Q: What does DFT-r2SCAN give for He at an interstitial site in Hf2NSnZr [No. 63]?
A: The Δμ_tot of the cell upon incorporation of a single He atom is 0.00 Bohr magnetons.